First-principles data

| formula | symmetry | method | result |
|---|---|---|---|
| MgS | P6₃mc, no. 186 | r2SCAN | volume of the unit cell 181.5 Å³; number of formula units Z 4 |
| SrZrF₆ | Cmme, no. 67 | r2SCAN+rVV10 | volume of the conventional unit cell (Z = 4) 434.9 Å³; volume per atom 13.59 Å³ |
| Mg4VN4 | P-1 | r2SCAN+rVV10 | cell volume (18 atoms) 205.7 Å³ |
| Ti₆HfAl | P6̄m2, no. 187 | rev-vdW-DF2 | unit cell volume 139.2 Å³; number of atoms in the cell 8; volume per atom 17.40 Å³ |
| TiPtCu | P6̄m2, no. 187 | PET-OMAD-S (machine-learned potential) | volume of the unit cell (3 atoms) 42.44 Å³ |
| SrAg₂SiTe₄ | I222, no. 23 | r2SCAN | volume of the unit cell (16 atoms) 497.1 Å³ |
| BaAg₂PtAu | I4mm, no. 107 | r2SCAN+SOC | unit cell volume (10 atoms) 231.3 Å³; volume per atom 23.13 Å³ |
| YScPdAg | Amm2, no. 38 | PBEsol | cell volume 166.5 Å³; number of formula units Z 2; volume per atom 20.82 Å³ |
| NbSe | C2/m | r2SCAN+rVV10 | unit cell volume 465.8 Å³; number of formula units Z 12 |
| Zr₂Mn₅Sn₃ | I4/mmm, no. 139 | r2SCAN | unit cell volume 3029 Å³; number of atoms in the cell 160 |
| In₅Ni | P4/mmm, no. 123 | r2SCAN | volume of the conventional unit cell (Z = 1) 135.3 Å³; volume per atom 22.56 Å³ |
| PdAuSn | I4mm, no. 107 | HSE06 | conventional cell volume (6 atoms) 108.8 Å³; volume per atom 18.14 Å³ |
| NbBiCl | P3m1, no. 156 | PBE+D3(BJ) | unit cell volume 67.89 Å³; number of atoms in the cell 3 |
| Ti₂Fe₃Al | P4/mmm, no. 123 | rMS-RPBEl | volume of the unit cell 74.69 Å³; number of formula units Z 1 |
| MnMoAl | P4/nmm, no. 129 | r2SCAN | unit cell volume (6 atoms) 80.93 Å³; volume per atom 13.49 Å³ |
| Cu₂HfTe₃ | P2₁/m, no. 11 | PET-OMat-S (machine-learned potential) | volume of the unit cell (Z = 2) 306.3 Å³ |
| TaPd₂ | Immm, no. 71 | LDA | unit-cell volume 89.40 Å³; number of atoms in the cell 6 |
| La3Te2S | C2/m | r2SCAN+rVV10 | cell volume (Z = 2) 368.6 Å³ |
| Sr₂MgHgAs₄ | I4̄m2, no. 119 | PBEsol | conventional cell volume 382.3 Å³; number of atoms in the cell 16; volume per atom 23.90 Å³ |
| SrHfO₃ | C2/m, no. 12 | PBEsol | cell volume (Z = 4) 297.7 Å³ |
| CdHg₂Te₃ | Cc, no. 9 | r2SCAN | unit-cell volume 849.8 Å³; number of formula units Z 4 |
| VMoS₄ | P1̄, no. 2 | rVV10 | volume of the conventional unit cell 107.9 Å³; number of formula units Z 1; volume per atom 17.98 Å³ |
| Fe2NiPt | P4/mmm | PBEsol | cell volume V (4 atoms) 48.49 Å³ |
| BaNbP2O8 | C2/m | SevenNet-0 (machine-learned potential) | cell volume V 362.0 Å³; number of formula units Z 2; volume per atom 15.08 Å³ |